Simulation summary

## SnSi2 (space group P-3m1, trigonal)
PET-MAD-S 1.6 (machine-learned potential) results
unit cell volume: 148.8 Å³
number of formula units Z: 2

## K2SeO (space group P6_3mc, hexagonal)
DFT-LDA results
cell volume V (Z = 2): 182.0 Å³

## Hg2GeSiBi4 (space group I-4, tetragonal)
r2SCAN+rVV10+SOC results
unit cell volume: 546.0 Å³
number of formula units Z: 2

## PdRh2Se4 (space group C2/m, monoclinic)
r2SCAN+rVV10 results
unit-cell volume: 265.3 Å³
number of formula units Z: 2

## ordered Ta0.5Nb0.5Mo5 (space group C2/m, monoclinic)
DFT (PBEsol) results
volume of the conventional unit cell (24 atoms): 375.4 Å³

## YCoGe2 (space group Cmcm)
r2SCAN meta-GGA results
unit-cell volume (Z = 4): 280.2 Å³
volume per atom: 17.51 Å³

## PbRuO3 (space group P63/mmc)
DFT (PBEsol) results
unit-cell volume (Z = 6): 371.8 Å³
volume per atom: 12.39 Å³

## FeNi4Al (space group P4/mmm)
r2SCAN meta-GGA results
volume of the conventional unit cell: 132.2 Å³
number of atoms in the cell: 12

## MgScAgNi (space group F-43m, cubic)
r2SCAN meta-GGA results
unit-cell volume: 268.8 Å³
number of formula units Z: 4

## IrPtAu2 (space group P-6m2, hexagonal)
r2SCAN meta-GGA results
unit cell volume: 64.53 Å³
number of formula units Z: 1

## spinel Na2WO4
HSE06 hybrid DFT results
unit cell volume: 765.5 Å³
number of atoms in the cell: 56

## Ca2Cu3 (space group P-3m1)
vdW-DF-cx results
conventional cell volume (5 atoms): 114.9 Å³
volume per atom: 22.98 Å³

## LuWB4 (space group Pbam, orthorhombic)
r2SCAN meta-GGA results
volume of the unit cell: 246.0 Å³
number of atoms in the cell: 24

## ordered Ga0.5In0.5P0.5Sb0.5 (space group Pmm2, orthorhombic)
DFT-LDA results
cell volume (4 atoms): 104.9 Å³
volume per atom: 26.23 Å³

## AlSb (space group Cmcm, orthorhombic)
DFT (PBEsol) results
cell volume V: 183.9 Å³
number of formula units Z: 4
volume per atom: 22.98 Å³

## MgZnO2 (space group C2/m, monoclinic)
r2SCAN+D3(BJ)-ATM results
cell volume V: 226.5 Å³
number of formula units Z: 6
volume per atom: 9.436 Å³

## W2S3Se (space group P2/m, monoclinic)
BEEF-vdW results
volume of the unit cell: 243.6 Å³
number of formula units Z: 2

## Li4ZnCd3As4 (space group P-43m, cubic)
MACE-MPA-0 (machine-learned potential) results
volume of the conventional unit cell: 244.4 Å³
number of formula units Z: 1

## ordered Ga0.75Al0.25P0.75As0.25 (space group Cm, monoclinic)
MACE-MPA-0 (machine-learned potential) results
conventional cell volume: 344.3 Å³
number of atoms in the cell: 16

## AuZnAs (space group P4/nmm)
DFT (PBEsol) results
unit cell volume (Z = 2): 114.1 Å³

## RhAuBi4 (space group I422, tetragonal)
DFT (PBEsol) results
volume of the conventional unit cell (Z = 2): 290.5 Å³

## ordered RhPSe0.5S0.5 (space group P2_1, monoclinic)
HSE06 hybrid DFT results
unit cell volume: 185.6 Å³
number of atoms in the cell: 12

## TiP2O6 (space group P-31c, trigonal)
r2SCAN+rVV10 results
conventional cell volume: 229.3 Å³
number of formula units Z: 2
volume per atom: 12.74 Å³

## Ca2BeF6 (space group C2/c, monoclinic)
DFT (PBE) results
volume of the unit cell: 437.8 Å³
number of formula units Z: 4

## URu3B2 (space group P6/mmm, hexagonal)
DFT (PBEsol) results
cell volume: 75.51 Å³
number of atoms in the cell: 6

## Sc2ZnSnO6 (space group P-6m2)
PET-OMat-S (machine-learned potential) results
volume of the unit cell (Z = 1): 124.6 Å³

## CaPdGaGe (space group R3m)
rVV10 results
cell volume (hexagonal axes): 260.3 Å³
number of atoms in the cell: 12
volume per atom: 21.70 Å³

## Cu2MnSe4 (space group I-42d)
r2SCAN meta-GGA results
unit cell volume (Z = 4): 637.3 Å³

## In4P2AsSb (space group R3m)
PET-OMat-S (machine-learned potential) results
unit cell volume (hexagonal axes): 711.2 Å³
number of formula units Z: 3
volume per atom: 29.63 Å³

## C (space group R-3)
DFT (PBEsol) results
volume of the conventional unit cell (hexagonal axes, 24 atoms): 132.6 Å³
volume per atom: 5.525 Å³

## PdAg7 (space group Pmm2)
DFT (PBEsol) results
cell volume V: 131.0 Å³
number of formula units Z: 1

## YNiGa2 (space group Cmcm)
r2SCAN meta-GGA results
cell volume V: 285.1 Å³
number of formula units Z: 4
volume per atom: 17.82 Å³